DFT results

Ca3Ge2P4 (P21/c) | r2SCAN shifted to the HSE06 gap | real part of the refractive index at 589 nm with the electric field 5° off the a axis: 3.61 | refractive index n_b at 589 nm: 3.63 | refractive index (589 nm, nearly ⊥ ab plane): 3.87
Ba2 Hg1 O6 Te1 (No. 12) | r2SCAN | crystallographic density D_x: 7.57 g cm⁻³ | energy relative to the most stable decomposition products: -11 meV per atom | E_coh per atom: 4.32 eV atom⁻¹
Y5Ge4 (Cmce) | r2SCAN | ρλ figure of merit along the worst transport axis: 324 ×10⁻¹⁶ Ω m²
Bi2 Pb2 S1 Te4 (No. 164) | AMSET without the carriers' screening of phonons (r2SCAN's bands fitted to HSE06's, with spin-orbit coupling) | relative contribution of polar optical phonons to electron scattering in the pure crystal at 600 K: 93 % | AMSET peak σS² along the most favourable axis divided by σS² along the least favourable axis at equal n-type doping and 600 K: 1.4 | peak n-type thermoelectric power factor S²σ at 600 K along the most favorable axis, from AMSET: 29.7 μW/(cm K²) | n-type electrical conductivity from AMSET at a carrier density of 10¹⁹ cm⁻³ and T = 600 K: 109 S/cm | AMSET-calculated mobility at 600 K for an electron concentration of 10¹⁹ cm⁻³: 64 cm2/V·s
Ag1 F6 Sn1 Tl1 (No. 149) | r2SCAN | electric field gradient V_zz at F: 10.4 ×10²¹ V/m² | asymmetry parameter of the electric field gradient at F: 0.38
As1 Ba8 Br4 P3 (No. 166) | r2SCAN+rVV10 shifted to the HSE06 gap | computed blueshift of the absorption onset from the bandgap: 0.03 eV | photon energy at which the direct absorption coefficient reaches 10 μm⁻¹: 2.52 eV | direct absorption coefficient at 589 nm: 6.1 per μm | photovoltaic efficiency limit of a 0.5 μm film from direct optical transitions: 25.6 %
pyrite-type SiN2, O incorporated on the N sublattice, host decomposition products as atomic reservoirs | r2SCAN with HSE06 band edges | defect formation energy of the +1 charge state for E_F at the valence band edge: 0.53 eV | defect formation energy of the 0 charge state for E_F at the valence band edge: 2.26 eV | defect formation energy of the -1 charge state for E_F at the valence band edge: 4.84 eV
Ag3 Ba2 In4 Pd1 (No. 115) | r2SCAN | number of 5p electrons per barium atom in filled states: 6.0 | barium 5p band centre (filled states only, Fermi level at zero): -13.82 eV | number of 4d electrons per palladium atom in filled states: 9.4 | palladium 4d band centre (filled states only, Fermi level at zero): -2.79 eV | number of 4d electrons per silver atom in filled states: 9.8 | silver 4d band centre (filled states only, Fermi level at zero): -5.03 eV